Calculated properties

Calculations on Cu2Nb8O21 in C2/m with r2SCAN yield a specific heat capacity at 300 K of 0.484 J/g·K.
Calculations on t-zirconium dioxide with r2SCAN yield a specific heat capacity at 300 K of 0.471 J/g·K.
With r2SCAN, we obtain for ordered Ga0.5Al0.5N in Pmc21, no. 26 a specific heat capacity at 300 K of 0.525 J/g·K.
With r2SCAN, we obtain for Ca3TeO6 in P21/c a specific heat capacity at 300 K of 0.571 J/g·K.
With r2SCAN, we obtain for alpha-zinc metaphosphate a specific heat capacity at 300 K of 0.643 J/g·K.